| Compound | Method | Hole barrier from the first layer into the second [eV] | Calculated first layer's gap [eV] | Calculated second layer's gap [eV] |
|---|---|---|---|---|
| BaTiO3/K0.5Ag0.5Ta0.25Nb0.75O3 on BaTiO3(001) | a dielectric-dependent hybrid with spin–orbit coupling | -0.032 | 3.187 | 2.794 |
| Sr0.5Pb0.5TiO3/SrTiO3 on NaTaO3(001) | a dielectric-dependent hybrid with spin–orbit coupling | 0.965 | 2.468 | 3.488 |